Calculations on Zn3GaAl (space group No. 186) with DFT (r2SCAN) yield an interband ε2 (3 eV) of 6.2 and an interband ε2 (5 eV) of 1.3.